Computed values

When a-Si18.8La9Zr8.3O56.2N7.7 is calculated with r2SCAN+rVV10 (remark: a learned potential made the glass), the mass per unit volume is 4.33 g/cm3.

When alpha-trimagnesium dibismuthide (#164) is calculated with BLYP (remark: from a calculation that gave no moduli), the stiffness matrix element C11 is 54.6 GPa, the stiffness matrix element C12 is 27.0 GPa, the stiffness matrix element C13 is 13.8 GPa, the stiffness matrix element C33 is 59.7 GPa, the stiffness matrix element C44 is 5.0 GPa and the stiffness matrix element C66 is 13.8 GPa.

When the Ni-Co-Cu compound Ni5Co2Cu4 (#8) is calculated with DFT (PBEsol), the N(E) within ~0.4 eV of EF is 1.132 states/eV per atom, the spin polarization near the Fermi level is -62.36 %, the largest local spin magnetic moment μ_spin is 1.718 μ_B and the enthalpy of mixing ΔH_mix from the C2/m end members Ni5Cu6 and Ni5Co6 is 53.67 meV atom⁻¹.

When Cr2IrC (R3m) is calculated with DFT (r2SCAN), the largest magnetic moment from the spin density integrated over an atomic sphere is 1.63 μ_B.

When the (0001) surface of Na2Pb(BO3)2 (R-3) is calculated with the study of adsorption in HSE06+D4 (starting from r2SCAN's structures), the energy of adsorption of OH from the D4-corrected HSE06 hybrid functional is 2.36 eV.

We ran DFT (r2SCAN) on iridium tin antimonide (Ir2SnSb) (#26) and found that its bare plasma frequency ωpl is 3.68 eV, its root-mean-square Fermi velocity is 6.48 ×10⁵ m/s, its resistivity–mean free path product (ρλ) is 25.3 ×10⁻¹⁶ Ω m², its lowest plasma frequency ωp is 2.98 eV, its maximum plasma frequency is 4.67 eV and its resistivity–mean free path product along the best axis is 17.0 ×10⁻¹⁶ Ω m².

When As1 B1 Ga1 P1 (#160) (-1.2% biaxial strain in the (0001) plane) is calculated with DFT (PBEsol), the calculated energy gap is 0.41 eV.

We ran DFT (r2SCAN) on aluminum molybdenum oxide (AlMoO4) (#65) and found that its MFA critical temperature Tc is 419 K and its TCW is -331 K.

We ran PBEsol+SOC on HfVSi2O7 (C2) and found that its total magnetic moment per atom is 0.27 μB/atom.

When a (10-10)-oriented surface of MAX-phase Ti2AlN is calculated with DFT (r2SCAN), the work function Φ is 3.95 eV.

We ran r2SCAN+U on quadruple perovskite SmCu3Fe4O12 and found that its stiffness coefficient c11 is 348 GPa, its stiffness coefficient c12 is 141 GPa and its stiffness coefficient c44 is 104 GPa.

We ran r2SCAN+rVV10 on Ba10Sb4O3 (I4/mmm) and found that its dNN(Ba–O) is 2.67 angstrom and its dNN(Ba–Sb) is 3.49 angstrom.